First-principles data

r2SCAN predicts that ReCrO5 (P4/n) has a maximum local moment m_max of 2.08 μB, a μ0M of 0.00 T, a modulus of the electron spin polarization P(EF) of 0.0 % and a magnetic energy difference ΔE = E_other − EFM (lowest-energy other order) of -112 meV per magnetic atom. PBEsol gives BeLiP (P4/nmm) a lowest zone-center optical phonon frequency (negative if imaginary) of 195.1 cm-1, a Tr(κL)/3 at 300 K of 10.44 W/m·K, a κL perpendicular to c at 300 K of 12.59 W/m·K, a κL,c(300 K) of 6.133 W/m·K and an isotopically pure lattice thermal conductivity κ_pure at 300 K, averaged over x, y and z of 10.55 W/m·K. PBE+D3(BJ) predicts that a sheet of ZrSSe (P3m1) (2 layers) has an energy of cleavage of 0.44 J/m^2. PBEsol predicts that ZnSe (biaxial ε∥ = +1.6%, (001) plane) has a calculated density of 5.285 g/cc, an average nearest-neighbour interatomic distance of 2.452 angstrom, a shortest Se–neighbor distance in the first coordination shell of 2.452 angstrom, a distance from Se to its farthest first-shell neighbor of 2.452 angstrom and a strain along the (001) plane normal of -1.937 %. Experimentally, unstrained ZnSe (F-43m) has a density of 5.27 g/cm³ (300 K). PBE gives Mg5Be2B12 (R-3m) a bulk modulus B of 147 GPa. r2SCAN+rVV10 gives Bi2Pb2Te5 (P3m1) a calculated density of 7.80 g/cc and a cohesive energy Ec of 2.99 eV per atom. In experiments on Bi2Pb2Te5 (Pb2Bi2Se5 type, P-3m1), the density is 8.1 g/cm³ (film, from lattice parameters, electron diffraction). an optimally tuned hybrid (PBE-based) gives α-GaCuO2 a tuned amount of Fock exchange in the short range of 26.0 % and a spread Ω of the Wannier function used in the optimal tuning of 0.97 Å². r2SCAN predicts that K2NaWF6 (Fm-3m) (remark: the magnetic order is undecided) has a maximum local moment m_max of 1.44 μB, a μ0M of 0.00 T and a magnetic energy difference ΔE = E_other − EFM (lowest-energy other order) of 0.0 meV per magnetic atom. r2SCAN+rVV10 gives ThPd2 (I4/mmm) a calculated density of 11.93 g/cc, a formation energy with respect to competing phases of -6 meV/atom, a cohesive energy Ec of 5.98 eV per atom and a DOS(EF) of 0.37 per eV per atom. PBEsol predicts that an isolated sheet of SnZrTe4 has a workfunction of 5.29 eV. HSE06@PBE predicts that Al2MgGeN4 (I-4) has a computed minimum direct band gap of 4.385 eV. MACE-MPA-0 (machine-learned potential) gives RhRu3 (Pm-3m) an atomic volume of 14.0 Å³ per atom. r2SCAN gives VBi2KO6 (P1) (treated as non-magnetic) a formation energy from the elements of -1.81 eV per atom. r2SCAN gives LiGa3Sb2Se2 (P-4m2) a maximum eigenvalue of the hole effective-mass tensor of 1.29 m0, a vertical energy spacing from the valence band edge to the next band below of 0.00 eV, a minimum energy separation to the next conduction band for states near the CBM of 1.29 eV, a minimum energy spacing between the highest and second-highest valence bands near the band edge of 0.00 eV and a max(me*, mh*) over all directions of 1.29 m0. r2SCAN predicts that Na4SiS4 (P-42_1c) has an atomic volume of 22.1 Å³ per atom. rev-vdW-DF2 gives Ti3Sb (Pm-3n) a computed Eg of 0.00 eV. Measurements on it find a band gap of 0 eV (A15, a metal, no gap).